Compound  Symmetry  Case  Method  Result
Sr3SnZr2O9  No. 65  under 12 GPa pressure  optB88-vdW  hole conductivity effective mass (directional harmonic mean) 1.170 m0
ZnCo3O4  No. 6  -  r2SCAN+U  calculated minimum direct band gap 1.26 eV